Compound & Space group & Theory & Result \\
\hline
hexagonal Co1 Sc1 Zn1 & P-62m & DFT (r2SCAN) & distance to the convex hull 142 meV atom⁻¹; cohesion energy 3.61 eV/atom; N(EF) 0.78 per eV per atom; Sommerfeld parameter γ from the bare DOS at EF 5.52 mJ/(mol K²); ρ 6.10 g/cc \\
orthorhombic Au1 Ga1 Y1 & Imm2 & DFT (r2SCAN) & distance to the convex hull 0.0 meV atom⁻¹; cohesion energy 4.38 eV/atom; N(EF) 0.30 per eV per atom; Sommerfeld parameter γ from the bare DOS at EF 2.13 mJ/(mol K²); ρ 9.56 g/cc; formation energy per atom including spin-orbit coupling -0.947 eV/atom \\
TiPd12Sb3 & P4/mmm & DFT (r2SCAN) & distance to the convex hull 58 meV atom⁻¹; cohesion energy 4.27 eV/atom; N(EF) 0.65 per eV per atom; Sommerfeld parameter γ from the bare DOS at EF 24.6 mJ/(mol K²); ρ 11.04 g/cc; formation energy per atom including spin-orbit coupling -0.423 eV/atom \\
orthorhombic Cu2 Ni1 Pd3 & Cmmm & DFT (r2SCAN) & distance to the convex hull 16 meV atom⁻¹; cohesion energy 4.20 eV/atom; N(EF) 0.44 per eV per atom; Sommerfeld parameter γ from the bare DOS at EF 6.24 mJ/(mol K²); ρ 10.58 g/cc \\
trigonal Ga2 La2 Pd3 Pt1 & P3m1 & DFT (r2SCAN) & distance to the convex hull 36 meV atom⁻¹; cohesion energy 4.87 eV/atom; N(EF) 0.48 per eV per atom; Sommerfeld parameter γ from the bare DOS at EF 9.04 mJ/(mol K²); ρ 9.38 g/cc; formation energy per atom including spin-orbit coupling -0.922 eV/atom \\
orthorhombic Au5 In3 & Cmcm & DFT (r2SCAN) & distance to the convex hull 32 meV atom⁻¹; cohesion energy 3.22 eV/atom; N(EF) 0.27 per eV per atom; Sommerfeld parameter γ from the bare DOS at EF 5.12 mJ/(mol K²); ρ 13.53 g/cc; formation energy per atom including spin-orbit coupling -0.176 eV/atom \\
orthorhombic Al7 Fe5 Y1 & Imm2 & DFT (r2SCAN) & distance to the convex hull 0.0 meV atom⁻¹; cohesion energy 4.40 eV/atom; N(EF) 0.39 per eV per atom; Sommerfeld parameter γ from the bare DOS at EF 12.0 mJ/(mol K²); ρ 4.90 g/cc \\
Sc12Co5Te & Immm & DFT (r2SCAN) & distance to the convex hull 4 meV atom⁻¹; cohesion energy 4.44 eV/atom; N(EF) 0.43 per eV per atom; Sommerfeld parameter γ from the bare DOS at EF 18.4 mJ/(mol K²); ρ 4.54 g/cc; formation energy per atom including spin-orbit coupling -0.315 eV/atom \\
tetragonal Mg1 Pd3 Ti2 & P4/mmm & DFT (r2SCAN) & distance to the convex hull 12 meV atom⁻¹; cohesion energy 4.49 eV/atom; N(EF) 0.71 per eV per atom; Sommerfeld parameter γ from the bare DOS at EF 10.08 mJ/(mol K²); ρ 7.82 g/cc \\
tetragonal As1 Ca1 Ni1 & I41md & DFT (r2SCAN) & distance to the convex hull 6 meV atom⁻¹; cohesion energy 4.10 eV/atom; N(EF) 0.47 per eV per atom; Sommerfeld parameter γ from the bare DOS at EF 3.33 mJ/(mol K²); ρ 5.06 g/cc \\
hexagonal In3 La8 Rh1 & P63mc & DFT (r2SCAN) & distance to the convex hull 0.0 meV atom⁻¹; cohesion energy 4.22 eV/atom; N(EF) 0.42 per eV per atom; Sommerfeld parameter γ from the bare DOS at EF 11.8 mJ/(mol K²); ρ 6.79 g/cc \\
cubic Mn1 Pt1 Zn2 & Fm-3m & DFT (r2SCAN) & distance to the convex hull 37 meV atom⁻¹; cohesion energy 3.42 eV/atom; N(EF) 0.30 per eV per atom; Sommerfeld parameter γ from the bare DOS at EF 2.80 mJ/(mol K²); ρ 11.24 g/cc; formation energy per atom including spin-orbit coupling -0.443 eV/atom \\
BaPd & P63/mmc & DFT (r2SCAN) & distance to the convex hull 0.0 meV atom⁻¹; cohesion energy 3.66 eV/atom; N(EF) 0.23 per eV per atom; Sommerfeld parameter γ from the bare DOS at EF 1.10 mJ/(mol K²); ρ 6.50 g/cc \\
Mg2InGa9 & P4/mmm & DFT (r2SCAN) & distance to the convex hull 104 meV atom⁻¹; cohesion energy 2.59 eV/atom; N(EF) 0.34 per eV per atom; Sommerfeld parameter γ from the bare DOS at EF 9.6 mJ/(mol K²); ρ 5.88 g/cc \\
tetragonal Al3 La1 Zn1 & I-4m2 & DFT (r2SCAN) & distance to the convex hull 43 meV atom⁻¹; cohesion energy 3.66 eV/atom; N(EF) 0.22 per eV per atom; Sommerfeld parameter γ from the bare DOS at EF 2.65 mJ/(mol K²); ρ 4.59 g/cc \\
monoclinic Au2 Ni1 Pd6 & C2/m & DFT (r2SCAN) & distance to the convex hull 21 meV atom⁻¹; cohesion energy 4.05 eV/atom; N(EF) 0.70 per eV per atom; Sommerfeld parameter γ from the bare DOS at EF 14.94 mJ/(mol K²); ρ 13.26 g/cc; formation energy per atom including spin-orbit coupling -0.043 eV/atom \\
Hf2RuZn & P4/mmm & DFT (r2SCAN) & distance to the convex hull 64 meV atom⁻¹; cohesion energy 5.61 eV/atom; N(EF) 0.28 per eV per atom; Sommerfeld parameter γ from the bare DOS at EF 2.64 mJ/(mol K²); ρ 12.53 g/cc; formation energy per atom including spin-orbit coupling -0.497 eV/atom \\
tetragonal Ga1 Ti1 Y1 & P4/nmm & DFT (r2SCAN) & distance to the convex hull 17 meV atom⁻¹; cohesion energy 4.38 eV/atom; N(EF) 0.61 per eV per atom; Sommerfeld parameter γ from the bare DOS at EF 4.32 mJ/(mol K²); ρ 5.24 g/cc \\
tetragonal Mn3 Pd12 Zn1 & P4/mmm & DFT (r2SCAN) & distance to the convex hull 15 meV atom⁻¹; cohesion energy 4.12 eV/atom; N(EF) 0.86 per eV per atom; Sommerfeld parameter γ from the bare DOS at EF 32.5 mJ/(mol K²); ρ 10.6 g/cc \\
hexagonal Al4 Si2 Y3 & P-62m & DFT (r2SCAN) & distance to the convex hull 46 meV atom⁻¹; cohesion energy 4.60 eV/atom; N(EF) 0.39 per eV per atom; Sommerfeld parameter γ from the bare DOS at EF 8.28 mJ/(mol K²); ρ 4.01 g/cc \\
Pd7SnSi2 & I4/mmm & DFT (r2SCAN) & distance to the convex hull 17 meV atom⁻¹; cohesion energy 4.75 eV/atom; N(EF) 0.30 per eV per atom; Sommerfeld parameter γ from the bare DOS at EF 7.0 mJ/(mol K²); ρ 9.82 g/cc; formation energy per atom including spin-orbit coupling -0.610 eV/atom \\
tetragonal Al4 Ge2 Ni1 Sc2 & I4/mmm & DFT (r2SCAN) & distance to the convex hull 0.0 meV atom⁻¹; cohesion energy 4.49 eV/atom; N(EF) 0.31 per eV per atom; Sommerfeld parameter γ from the bare DOS at EF 6.48 mJ/(mol K²); ρ 4.40 g/cc \\
Pd12PtAg3 & P4/mmm & DFT (r2SCAN) & distance to the convex hull 15 meV atom⁻¹; cohesion energy 3.99 eV/atom; N(EF) 1.01 per eV per atom; Sommerfeld parameter γ from the bare DOS at EF 38.1 mJ/(mol K²); ρ 12.14 g/cc; formation energy per atom including spin-orbit coupling -0.023 eV/atom \\
tetragonal Co4 Ni15 Zn1 & P4/mmm & DFT (r2SCAN) & distance to the convex hull 19 meV atom⁻¹; cohesion energy 4.53 eV/atom; N(EF) 0.91 per eV per atom; Sommerfeld parameter γ from the bare DOS at EF 42.8 mJ/(mol K²); ρ 9.17 g/cc \\
YAu6Sn & C2/m & DFT (r2SCAN) & distance to the convex hull 51 meV atom⁻¹; cohesion energy 3.86 eV/atom; N(EF) 0.24 per eV per atom; Sommerfeld parameter γ from the bare DOS at EF 4.48 mJ/(mol K²); ρ 14.91 g/cc; formation energy per atom including spin-orbit coupling -0.369 eV/atom \\
monoclinic Al3 Ca2 Zn2 & C2/m & DFT (r2SCAN) & distance to the convex hull 71 meV atom⁻¹; cohesion energy 2.83 eV/atom; N(EF) 0.43 per eV per atom; Sommerfeld parameter γ from the bare DOS at EF 7.07 mJ/(mol K²); ρ 3.36 g/cc \\
orthorhombic Eu1 Ge1 Li2 & Pmmn & DFT (r2SCAN) & distance to the convex hull 0.0 meV atom⁻¹; cohesion energy 2.79 eV/atom; N(EF) 0.39 per eV per atom; Sommerfeld parameter γ from the bare DOS at EF 3.64 mJ/(mol K²); ρ 4.49 g/cc \\
orthorhombic Ca2 Ge1 Rh2 & Fdd2 & DFT (r2SCAN) & distance to the convex hull 13 meV atom⁻¹; cohesion energy 4.48 eV/atom; N(EF) 0.40 per eV per atom; Sommerfeld parameter γ from the bare DOS at EF 4.75 mJ/(mol K²); ρ 5.70 g/cc \\
tetragonal La8 Rh5 Ru1 & I-4 & DFT (r2SCAN) & distance to the convex hull 22 meV atom⁻¹; cohesion energy 5.28 eV/atom; N(EF) 0.49 per eV per atom; Sommerfeld parameter γ from the bare DOS at EF 16.1 mJ/(mol K²); ρ 7.93 g/cc \\
tetragonal Ca1 Ga2 In2 & I4/mmm & DFT (r2SCAN) & distance to the convex hull 40 meV atom⁻¹; cohesion energy 2.86 eV/atom; N(EF) 0.24 per eV per atom; Sommerfeld parameter γ from the bare DOS at EF 2.80 mJ/(mol K²); ρ 5.73 g/cc \\
hexagonal As4 Co6 Y1 & P-6m2 & DFT (r2SCAN) & distance to the convex hull 82 meV atom⁻¹; cohesion energy 4.36 eV/atom; N(EF) 0.41 per eV per atom; Sommerfeld parameter γ from the bare DOS at EF 10.7 mJ/(mol K²); ρ 8.40 g/cc \\
tetragonal Pd7 Sn2 Y1 & I4/mmm & DFT (r2SCAN) & distance to the convex hull 68 meV atom⁻¹; cohesion energy 4.54 eV/atom; N(EF) 0.33 per eV per atom; Sommerfeld parameter γ from the bare DOS at EF 7.8 mJ/(mol K²); ρ 9.67 g/cc; formation energy per atom including spin-orbit coupling -0.596 eV/atom \\